Calculated properties

Formula	Space group	Functional	Result
InGaAs2	P-4m2	MACE-MPA-0 (machine-learned potential)	unit-cell volume 320.2 Å³; number of atoms in the cell 12; volume per atom 26.68 Å³
LiBe$_4$V$_3$N$_8$	P-4	r2SCAN meta-GGA	cell volume V 146.2 Å³; number of formula units Z 1
SrMgZn	P-6m2	MACE-MPA-0 (machine-learned potential)	unit cell volume 87.91 Å³; number of atoms in the cell 3
AlBP$_2$	R3m	DFT-LDA	cell volume V (hexagonal axes) 188.0 Å³; number of atoms in the cell 12; volume per atom 15.67 Å³